Simulation summary

compound, symmetry, system, method, heat of formation [eV/atom]
Ca₃MgTe₄, P-43m, -, DFT (r2SCAN), -1.47
Pd₇P, Aea2, -, DFT (r2SCAN), -0.23
Ba2Ga6SiGe, Amm2, 1 + 1 superlattice, DFT (r2SCAN), -0.44
ordered Y₃Sn₀.₅Si₀.₅C, Fm-3m, -, MACE-MPA-0 (machine-learned potential), -0.59
MgMn₂Ga, I4/mmm, -, DFT (r2SCAN), -0.07
Na₃Ca₂PaTe₆, C2/m, -, r2SCAN+rVV10, -1.40
Ba₂CaPd₄Bi₃, P-4m2, -, r2SCAN+rVV10, -0.76
AgAuSb, F-43m, -, DFT (r2SCAN), -0.01
LaAg₆Zn₆, Immm, -, DFT (r2SCAN), -0.18
Sr₂Pd₃Zn₄Al, P-4m2, -, DFT (r2SCAN), -0.50
BaAgAl₂, Cmcm, -, DFT (r2SCAN), -0.28
Sr₃PtGa₂, Pnma, -, DFT (r2SCAN), -0.62